Compound  Space group  Method  Result
zinc-blende cadmium monoxide  -  HSE  unit cell volume 130.7 Å³; number of formula units Z 4
Li2UF8  I4/mmm  HISS  unit cell volume 273.8 Å³; number of atoms in the cell 22
MgZn2S3  I-4m2  GGA-PBEsol  unit cell volume 243.4 Å³; number of formula units Z 2; volume per atom 20.29 Å³
CaSnAs2  I-42d  GGA-PBE  cell volume 495.5 Å³; number of formula units Z 4
Pt2VTi3Si3  P3m1  r²SCAN  volume of the conventional unit cell 152.6 Å³; number of atoms in the cell 9
Al3In4P6Sb  Cm  PET-MAD-S 1.6 (machine-learned potential)  unit cell volume 685.1 Å³; number of formula units Z 2
molybdenum diboride  P63/mmc  r²SCAN+rVV10  conventional cell volume (6 atoms) 56.88 Å³
PtRh11CrMo3  Pmm2  r²SCAN  cell volume V (16 atoms) 224.2 Å³; volume per atom 14.01 Å³
HfPt4S4Se6  Cm  MACE-MPA-0+D3(BJ) (machine-learned potential)  cell volume 632.2 Å³; number of formula units Z 2; volume per atom 21.07 Å³
Y2Co2RhGe  C2/m  GGA-PBEsol  cell volume 190.3 Å³; number of formula units Z 2; volume per atom 15.86 Å³
In2RhLa  Cmcm  PET-OMat-S (machine-learned potential)  volume of the conventional unit cell 379.1 Å³; number of formula units Z 4; volume per atom 23.69 Å³
Bi3Y2SbO8Br2  I4mm  r²SCAN  unit cell volume (Z = 2) 548.6 Å³